With r2SCAN+D3(BJ)-ATM+SOC, we obtain for AgZnSH (R-3m) (remark: doubtful) an effective mass of electrons of 0.62 m_e.
Calculations on an orthorhombic Co2Si (001)/trigonal PtSe2 (0001) stack with r2SCAN+rVV10 yield a work of separation (WoS) of 1.29 J/m2, a shortest nearest-neighbor distance across the interface of 2.20 angstrom and a work function of the film minus that of the substrate of -0.10 eV.
Calculations on cubic C1 Fe1 Mo3 Ni2 (Fd-3m) with DFT-r2SCAN yield a compression modulus of 241 GPa.
Calculations on tetragonal Ga4 Pd3 Pt1 Y2 (P-4m2) with DFT-r2SCAN (remark: elastically unstable) yield an elastic constant C11 of 119 GPa, an elastic constant C12 of 128 GPa, an elastic constant C13 of 118 GPa, an elastic constant C33 of 153 GPa, an elastic constant C44 of 44.4 GPa and an elastic constant C66 of 35.3 GPa.
Calculations on a-(Zr0.9Hf0.1)O2 with r2SCAN+rVV10 (remark: a learned potential made the glass) yield a high-frequency dielectric constant ε_∞ of 4.76 and a static permittivity ε_s of 23.7.
Calculations on amorphous hafnium zirconium yttrium oxide (Zr/(Hf+Zr+Y) = 0.27, Y/(Hf+Zr+Y) = 0.1) with r2SCAN+rVV10 (remark: a learned potential made the glass; this method failed its lab check; its conductivities tend to be low) yield a diffuson thermal conductivity (Allen-Feldman) at 300 K of 0.892 W/m·K and a thermal diffusivity κ/(ρc) at 300 K of 0.353 mm²/s.
Calculations on rhombohedral Al1 Ge1 Te1 (R-3m) with r2SCAN+rVV10 yield a largest phonon frequency in the Brillouin zone of 405 cm⁻¹, an average phonon wavenumber of 189 cm⁻¹, a Θ_D from the first moment of the phonon DOS of 363 K, a max. phononic bandgap width of 61 cm⁻¹, a phonon zero-point energy E_ZP of 35.2 meV/atom and a specific isochoric heat capacity c_v at T = 298 K of 0.301 J/(g K).
With DFT-HSE06, we obtain for Ca2SnSe3 (P-3m1) a computed energy band gap of 1.9 eV.
With DD-RSH-CAM, we obtain for an Al-for-Ge substitution (AlGe) in trigonal Ge1 O6 Sr1 Te1 (P312) (remark: further charges may be stable) an acceptor ionization energy (-1/0) of 2.83 eV and a (-1/0) CTL below the CBM of 4.35 eV.
With PBEsol+U, we obtain for rhombohedral Cr1 O6 Sc2 V1 (R3) an electronic part of the relative permittivity (ε_el) of 5.91, an ionic contribution to the dielectric constant of 11.2, an optical index n of 2.43, a birefringence magnitude of 0.052, an electronic zero-frequency reflectivity R(0) of 0.174 and an electronic contribution to the polarizability of 15.7 Å³ per formula unit.
With r2SCAN+rVV10, we obtain for orthorhombic As1 F3 Mn1 Pt2 (Imma) (remark: the magnetic order is undecided) a maximum local moment m_max of 3.74 μB, a magnetization of 0.43 T, an absolute spin polarisation at the Fermi level of 27 % and an energy gain of the FM state over the most stable alternative spin configuration of 0.0 meV per magnetic atom.
Calculations on rhombohedral ordered Rb0.5Li0.5BCl4 (R-3) with DFT-r2SCAN yield a cell volume per atom of 23 Å³ per atom.